{"formula": "Ba3Lu electrode on a-Al2O3", "xc": "r²SCAN with HSE06 band edges", "remark": "a learned potential made the glass; doubtful", "hole Schottky barrier [eV]": 5.097}
{"formula": "Ag on amorphous HfO2", "xc": "r²SCAN with HSE06 band edges", "remark": "a learned potential made the glass; doubtful", "hole Schottky barrier [eV]": 3.87}
{"formula": "RuW electrode on a-HfO2", "xc": "r²SCAN with HSE06 band edges", "remark": "a learned potential made the glass; doubtful", "hole Schottky barrier [eV]": 3.778}
{"formula": "Mn3Al on amorphous Al2O3", "xc": "r²SCAN with HSE06 band edges", "remark": "a learned potential made the glass; doubtful", "hole Schottky barrier [eV]": 4.467}
{"formula": "a-TbYO3/GaN stack", "xc": "r²SCAN with hybrid band edges", "remark": "a learned potential made the glass; 4f levels left out", "ΔE_v (barrier for holes) [eV]": 1.069}
{"formula": "a-Ca0.6Si0.4O1.4/GaN stack", "xc": "r²SCAN with hybrid band edges", "remark": "a learned potential made the glass", "ΔE_v (barrier for holes) [eV]": 1.161}
{"formula": "hexagonal YSi2(11-20)/rhombohedral Ge4As2Te7(0001)", "xc": "r²SCAN+rVV10 with HSE06 band edges", "remark": "this method failed a lab check: a barrier's change between two metals on one substrate", "hole Schottky barrier [eV]": 0.260}
{"formula": "Sn on amorphous ZrO2", "xc": "r²SCAN with HSE06 band edges", "remark": "a learned potential made the glass; doubtful", "hole Schottky barrier [eV]": 3.784}
{"formula": "crystalline Ru3Ni electrode on a-HfO2, with 7 interfacial O atoms per nm²", "xc": "r²SCAN with HSE06 band edges", "remark": "a learned potential made the glass; doubtful", "hole Schottky barrier [eV]": 2.516}
{"formula": "monolayer Bi2Se3/Zr(0001) interface", "xc": "r²SCAN+rVV10 with HSE06 band edges", "remark": "the sheet didn't stay whole; this method failed a lab check: a barrier's change between two contacts, against spectra", "hole Schottky barrier [eV]": 1.477}
{"formula": "IrZn on amorphous HfO2", "xc": "r²SCAN with HSE06 band edges", "remark": "a learned potential made the glass; doubtful", "hole Schottky barrier [eV]": 3.871}
{"formula": "MoPt electrode on a-ZrO2", "xc": "r²SCAN with HSE06 band edges", "remark": "a learned potential made the glass; doubtful", "hole Schottky barrier [eV]": 3.425}